DFT results

| formula | space group | experiment | method | result |
|---|---|---|---|---|
| monoclinic Sn2Nb2O7 | C2/m, no. 12 | Sn2Nb2O7 (pyrochlore, Fd-3m): band gap 2.4 eV | GW (G0W0@r2SCAN) | theoretical least direct gap 3.34 eV; quasiparticle weight at valence top 0.78; quasiparticle weight at conduction bottom 0.78; theoretical band gap with spin-orbit coupling 3.10 eV; theoretical least direct gap with spin-orbit coupling 3.33 eV |
| Sc5MgAg3 | P63/mcm | - | r²SCAN | states at the Fermi level per eV per atom of its element (Sc 3d) 1.59; states at the Fermi level per eV per atom of its element (Ag 4d) 0.088 |